Computed values

formula; space group; method; result
Cr; Fm-3m; ADP (force field); "cell volume V 53.70 Å³; number of atoms in the cell 4; volume per atom 13.43 Å³"
CoSb6S2; P-62m, hexagonal; LDA; "conventional cell volume (9 atoms) 198.0 Å³; volume per atom 22.00 Å³"
Gd4LuSc3O12 (gadolinium lutetium scandium oxide); P-1, triclinic; r²SCAN; cell volume V (40 atoms) 560.4 Å³
potassium niobium oxide; Amm2, orthorhombic; PBEsol; unit cell volume (Z = 2) 128.2 Å³